First-principles data

formula, space group, method, remark, result
Sc2PdAg, Immm, DFT-PBEsol, -, unit cell volume 146.8 Å³; number of formula units Z 2
Rb2GeF2Cl4, C2/m, DFT-HSE06, -, unit cell volume 481.9 Å³; number of atoms in the cell 18; volume per atom 26.77 Å³
Cu2InGaSe4, I-4, CHGNet 0.3.0 (machine-learned potential), -, unit cell volume 383.5 Å³; number of formula units Z 2; volume per atom 23.97 Å³
KNa(OH)2, I4/mcm, DFT-r2SCAN, -, unit cell volume 283.4 Å³; number of formula units Z 4
Hg3SeTe2, I-4m2, DFT-PBEsol, doubtful, unit cell volume 392.5 Å³; number of formula units Z 2
Cd3HgSe4, R3m, DFT-r2SCAN, -, unit cell volume (hexagonal axes) 698.4 Å³; number of atoms in the cell 24
PtAgSb6, C2/m, r²SCAN+rVV10, -, unit cell volume 888.0 Å³; number of atoms in the cell 32
Pd2AuTl, P4/mmm, PET-MAD-S 1.6 (machine-learned potential), -, unit cell volume 70.29 Å³; number of formula units Z 1; volume per atom 17.57 Å³
Ti4Hf2Ir4Co2AlGa3, Fmm2, DFT-PBEsol, -, unit cell volume 937.3 Å³; number of atoms in the cell 64
NaAg3Br3I, P4/mmm, DFT-r2SCAN, -, unit cell volume (Z = 1) 207.6 Å³; volume per atom 25.95 Å³
Mg4Rh3Ni, R-3m, DFT-r2SCAN, -, "unit cell volume (hexagonal axes, Z = 3) 347.5 Å³; volume per atom 14.48 Å³"
WMoO6, Pmm2, PET-OMAD-S (machine-learned potential), -, unit cell volume (8 atoms) 111.8 Å³
51R-SiC, -, Tersoff (force field), -, unit cell volume (hexagonal axes) 1029 Å³; number of formula units Z 51
InCu5Ga2, I4/mmm, PET-OMAD-S (machine-learned potential), doubtful: it relaxed to a cell whose proportions differ from the given one's by over 8%, unit cell volume 215.8 Å³; number of atoms in the cell 16
Ta3Al2N, P4132, DFT-r2SCAN, -, unit cell volume (Z = 4) 343.7 Å³; volume per atom 14.32 Å³
Sr3B2N4, Pm-3m, r²SCAN+rVV10, -, unit cell volume 440.4 Å³; number of formula units Z 3